[r2SCAN+rVV10] Y2PdSn (P21/m): total magnetic moment = 0.00 μB per formula unit
[r2SCAN+U] Li5 Mn7 O16 (R3, rhombohedral): total spin moment = 17.00 μB/formula unit